DFT results

With DFT (r2SCAN), we obtain for Cu₃(P₂O₇)₂ in P1̄ a unit cell volume (Z = 1) of 227.6 Å³. Calculations on SnPbSeS in P4/mmm with PET-OMat-S (machine-learned potential) yield a unit cell volume of 110.2 Å³, a number of formula units Z of 1 and a volume per atom of 27.55 Å³. Calculations on Ga2B3N3Sb2 in Cm with PET-MAD-S 1.6 (machine-learned potential) yield a unit cell volume (Z = 2) of 273.5 Å³. Calculations on KHg₂AlS₄ in I222 with hybrid DFT (HSE06) yield a unit cell volume (16 atoms) of 430.1 Å³.